Ti (Fm-3m) was studied in r²SCAN, where its unit cell volume equals 69.42 Å³, its number of atoms in the cell equals 4 and its volume per atom equals 17.35 Å³. Within PET-OMat-S (machine-learned potential), monoclinic MnCrB8 (No. 12) is found to have a unit cell volume (20 atoms) of 146.8 Å³. monoclinic Hg2Cd2Se3Te (No. 6) was studied in Stillinger-Weber (force field), where its unit cell volume equals 234.0 Å³ and its number of formula units Z equals 1. cubic lutetium nitride (No. 225) was studied in revPBE, where its unit cell volume (8 atoms) equals 110.0 Å³. tetragonal Ga2Ba3O6 (No. 139) was studied in GGA-PBEsol, where its volume of the unit cell (Z = 2) equals 333.6 Å³. HoCo2Si2 (I4/mmm) was studied in r²SCAN, where its conventional cell volume (Z = 2) equals 142.5 Å³. Ta2WCTe2 (P3m1) was studied in r²SCAN+rVV10, where its cell volume equals 115.1 Å³ and its number of atoms in the cell equals 6. Within GGA-PBEsol, orthorhombic dicesium trisulfide (No. 36) is found to have a volume of the conventional unit cell of 659.1 Å³, a number of atoms in the cell of 20 and a volume per atom of 32.95 Å³. monoclinic Nb3YC3 (No. 8) was studied in GGA-PBEsol, where its volume of the unit cell equals 569.5 Å³ and its number of formula units Z equals 6. Within GGA-PBEsol, GeSi7 (C2/m) is found to have a unit cell volume of 654.1 Å³, a number of formula units Z of 4 and a volume per atom of 20.44 Å³. hexagonal PdNa (No. 187) was studied in r²SCAN, where its cell volume V (2 atoms) equals 34.28 Å³. tetragonal PbSb (No. 123) was studied in GGA-PBEsol, where its unit cell volume equals 61.01 Å³ and its number of formula units Z equals 1. rhombohedral Pb5O6 (No. 161) was studied in r²SCAN, where its cell volume (hexagonal axes, 66 atoms) equals 1173 Å³. orthorhombic Ni2Te (No. 63) was studied in rVV10, where its unit cell volume equals 218.1 Å³ and its number of atoms in the cell equals 12. triclinic potassium peroxydicarbonate (No. 2) was studied in GGA-PBEsol, where its cell volume V (Z = 2) equals 158.7 Å³ and its volume per atom equals 15.87 Å³. Within GGA-PBEsol, cubic ScLuYb6O2 (No. 225) is found to have a conventional cell volume of 889.4 Å³, a number of formula units Z of 4 and a volume per atom of 22.24 Å³. rhombohedral Tc4V6CaO24 (No. 148) was studied in HSE, where its unit cell volume (hexagonal axes, Z = 3) equals 1603 Å³ and its volume per atom equals 15.27 Å³. tetragonal ScBN2 (No. 123) was studied in DFT-LDA, where its unit-cell volume equals 35.67 Å³, its number of formula units Z equals 1 and its volume per atom equals 8.918 Å³. rhombohedral Zn4PbSSe4 (No. 160) was studied in MACE-MPA-0 (machine-learned potential), where its unit cell volume (hexagonal axes) equals 766.0 Å³ and its number of formula units Z equals 3. tetragonal NiZrGe2 (No. 129) was studied in r²SCAN, where its unit cell volume (Z = 2) equals 129.3 Å³. Within r²SCAN+U+rVV10, rhombohedral MnTl3K3Br8 (No. 166) is found to have a unit cell volume (hexagonal axes, 45 atoms) of 1645 Å³. Within GGA-PBEsol, orthorhombic ZnSc3B5 (No. 63) is found to have a unit-cell volume of 391.0 Å³ and a number of formula units Z of 4. tetragonal NiTiSrAs2 (No. 119) was studied in SCAN+rVV10, where its cell volume V equals 199.1 Å³ and its number of atoms in the cell equals 10. Within r²SCAN, monoclinic Ti3Hf3C5O (No. 8) is found to have a volume of the conventional unit cell of 271.2 Å³ and a number of atoms in the cell of 24.